DFT results

ZnGeF6 (space group Fm-3m) by r²SCAN -> E_above_hull 28 meV per atom, cohesion energy 3.95 eV per atom, mass density 3.80 g/cm^3
C13H14N2 (space group P-1) by r2SCAN+rVV10 -> E_above_hull 135 meV per atom, cohesion energy 4.97 eV per atom, mass density 1.26 g/cm^3
NpCuNaSe3 (space group Cmcm) by r²SCAN -> E_above_hull 0.0 meV per atom, cohesion energy 4.12 eV per atom, mass density 6.38 g/cm^3, energy of formation including the spin-orbit interaction -1.296 eV per atom
C14H28CoN2O12 (space group P-1) by r2SCAN+U+rVV10 -> E_above_hull 95 meV per atom, mass density 1.62 g/cm^3
TiSnP2O8 (space group P21/m) by r2SCAN+rVV10 -> E_above_hull 68 meV per atom, cohesion energy 5.66 eV per atom, mass density 3.77 g/cm^3, energy of formation including the spin-orbit interaction -2.468 eV per atom
C5H5BrCuN3O2 (space group P21/c) by r2SCAN+rVV10 -> E_above_hull 346 meV per atom, cohesion energy 4.62 eV per atom, mass density 2.51 g/cm^3
Sn2InLaBr8 (space group P2/m) by r2SCAN+rVV10 -> E_above_hull 92 meV per atom, cohesion energy 3.36 eV per atom, mass density 4.30 g/cm^3, energy of formation including the spin-orbit interaction -1.210 eV per atom
BiBaF5 (space group C2/c) by r²SCAN -> E_above_hull 11 meV per atom, cohesion energy 4.56 eV per atom, mass density 6.60 g/cm^3, energy of formation including the spin-orbit interaction -3.228 eV per atom
CrF5 (space group Pnma) by r2SCAN+U+rVV10 -> E_above_hull 15 meV per atom, mass density 3.03 g/cm^3
NbNpO4 (space group C2/c) by r²SCAN -> E_above_hull 0.0 meV per atom, cohesion energy 6.97 eV per atom, mass density 8.19 g/cm^3, energy of formation including the spin-orbit interaction -3.241 eV per atom
Sr2AlSbS5 (space group Cmc21) by r²SCAN -> E_above_hull 34 meV per atom, cohesion energy 4.28 eV per atom, mass density 3.69 g/cm^3, energy of formation including the spin-orbit interaction -1.551 eV per atom
Rb4BiNp3Te8 (space group R-3m) by r2SCAN+rVV10 -> E_above_hull 3 meV per atom, cohesion energy 3.79 eV per atom, mass density 6.12 g/cm^3, energy of formation including the spin-orbit interaction -1.192 eV per atom